Experimentally, SrCdBi2 (I4/mmm) has a density of 8.35 g/cm³ (SrZnBi2 type, single crystal, X-ray density, X-ray diffraction). Calculations on SrCdBi2 (space group I4/mmm) with r2SCAN+rVV10 yield an energy above the hull (EAH) of 0.0 meV/atom, a cohesive energy (E_coh) of 2.69 eV atom⁻¹, a total DOS at the Fermi energy of 0.19 per eV per atom, a Sommerfeld parameter γ from the bare DOS at EF of 1.84 mJ/(mol K²), a density of 8.29 g/cm³ and a formation energy with SOC of -0.585 eV atom⁻¹. Calculations on Cu2 In2 Ni1 Pd1 Ti2 (space group P4̄m2) with r2SCAN yield an energy above the hull (EAH) of 26 meV/atom, a cohesive energy (E_coh) of 4.18 eV atom⁻¹, a total DOS at the Fermi energy of 0.46 per eV per atom, a Sommerfeld parameter γ from the bare DOS at EF of 8.72 mJ/(mol K²) and a density of 8.52 g/cm³. Calculations on Li2 P1 Pd3 (space group R3̄m) with r2SCAN yield an energy above the hull (EAH) of 45 meV/atom, a cohesive energy (E_coh) of 3.76 eV atom⁻¹, a total DOS at the Fermi energy of 0.29 per eV per atom, a Sommerfeld parameter γ from the bare DOS at EF of 4.08 mJ/(mol K²) and a density of 6.65 g/cm³. With r2SCAN, we obtain for Cr6CN (space group P-1) an energy above the hull (EAH) of 151 meV/atom, a cohesive energy (E_coh) of 4.23 eV atom⁻¹, a total DOS at the Fermi energy of 0.26 per eV per atom, a Sommerfeld parameter γ from the bare DOS at EF of 4.88 mJ/(mol K²) and a density of 6.23 g/cm³. With r2SCAN, we obtain for La3Ag4Au2 (space group C2/m) an energy above the hull (EAH) of 34 meV/atom, a cohesive energy (E_coh) of 3.86 eV atom⁻¹, a total DOS at the Fermi energy of 0.79 per eV per atom, a Sommerfeld parameter γ from the bare DOS at EF of 16.65 mJ/(mol K²), a density of 9.36 g/cm³ and a formation energy with SOC of -0.521 eV atom⁻¹. Calculations on RbCdFe2Cl8 (space group C2/m) with r2SCAN+U+rVV10 yield an energy above the hull (EAH) of 83 meV/atom, a total DOS at the Fermi energy of 0.68 per eV per atom, a Sommerfeld parameter γ from the bare DOS at EF of 19.2 mJ/(mol K²) and a density of 2.95 g/cm³. Calculations on Pu2 Se6 Tl3 V1 (space group C2/m) with r2SCAN+rVV10 yield an energy above the hull (EAH) of 28 meV/atom, a cohesive energy (E_coh) of 4.14 eV atom⁻¹, a total DOS at the Fermi energy of 0.27 per eV per atom, a Sommerfeld parameter γ from the bare DOS at EF of 7.8 mJ/(mol K²), a density of 8.20 g/cm³ and a formation energy with SOC of -1.129 eV atom⁻¹. With r2SCAN, we obtain for Ag1 O8 Pd4 (space group R3̄m) an energy above the hull (EAH) of 87 meV/atom, a cohesive energy (E_coh) of 3.62 eV atom⁻¹, a total DOS at the Fermi energy of 0.18 per eV per atom, a Sommerfeld parameter γ from the bare DOS at EF of 5.3 mJ/(mol K²) and a density of 6.04 g/cm³. Calculations on Al1 Cs1 Se3 Yb1 (space group Cmcm) with r2SCAN+rVV10 yield an energy above the hull (EAH) of 63 meV/atom, a cohesive energy (E_coh) of 4.11 eV atom⁻¹, a total DOS at the Fermi energy of 0.26 per eV per atom, a Sommerfeld parameter γ from the bare DOS at EF of 3.72 mJ/(mol K²), a density of 5.20 g/cm³ and a formation energy with SOC of -1.617 eV atom⁻¹. Calculations on Eu1 I1 O1 (space group P4/nmm) with r2SCAN+rVV10 yield an energy above the hull (EAH) of 0.0 meV/atom, a cohesive energy (E_coh) of 4.77 eV atom⁻¹, a total DOS at the Fermi energy of 0.68 per eV per atom, a Sommerfeld parameter γ from the bare DOS at EF of 4.83 mJ/(mol K²) and a density of 6.67 g/cm³. With r2SCAN, we obtain for Ba2 Cu3 Pd1 Sb4 (space group P4̄m2) an energy above the hull (EAH) of 29 meV/atom, a cohesive energy (E_coh) of 3.61 eV atom⁻¹, a total DOS at the Fermi energy of 0.39 per eV per atom, a Sommerfeld parameter γ from the bare DOS at EF of 9.3 mJ/(mol K²), a density of 7.36 g/cm³ and a formation energy with SOC of -0.607 eV atom⁻¹. With r2SCAN, we obtain for Ag1 Al12 Y4 (space group Im3̄m) an energy above the hull (EAH) of 14 meV/atom, a cohesive energy (E_coh) of 4.11 eV atom⁻¹, a total DOS at the Fermi energy of 0.33 per eV per atom, a Sommerfeld parameter γ from the bare DOS at EF of 13.1 mJ/(mol K²) and a density of 4.00 g/cm³. Calculations on Ga1 Rh4 Zn3 (space group P4/mmm) with r2SCAN yield an energy above the hull (EAH) of 0.0 meV/atom, a cohesive energy (E_coh) of 4.19 eV atom⁻¹, a total DOS at the Fermi energy of 0.36 per eV per atom, a Sommerfeld parameter γ from the bare DOS at EF of 6.72 mJ/(mol K²) and a density of 10.57 g/cm³. Calculations on In4 Ru1 Sc5 (space group P4/mmm) with r2SCAN yield an energy above the hull (EAH) of 8 meV/atom, a cohesive energy (E_coh) of 4.19 eV atom⁻¹, a total DOS at the Fermi energy of 0.53 per eV per atom, a Sommerfeld parameter γ from the bare DOS at EF of 12.4 mJ/(mol K²) and a density of 6.15 g/cm³. Calculations on Al1 Ni3 O6 (space group P3̄m1) with r2SCAN+U yield an energy above the hull (EAH) of 82 meV/atom, a total DOS at the Fermi energy of 0.19 per eV per atom, a Sommerfeld parameter γ from the bare DOS at EF of 4.5 mJ/(mol K²) and a density of 5.02 g/cm³. With r2SCAN, we obtain for EuAl₂CmO₆ (space group Imm2) an energy above the hull (EAH) of 8 meV/atom, a cohesive energy (E_coh) of 6.39 eV atom⁻¹, a total DOS at the Fermi energy of 0.27 per eV per atom, a Sommerfeld parameter γ from the bare DOS at EF of 0.77 ×10⁻⁴ k_B/K per atom, a density of 8.71 g/cm³ and a net magnetisation of 13 μB per formula unit.